Calculated properties

- hexagonal TaRu3 in P-6m2, no. 187: r2SCAN energy given off on taking up N2 3.30 eV per molecule, mass that the first step takes up as N2 2.9 %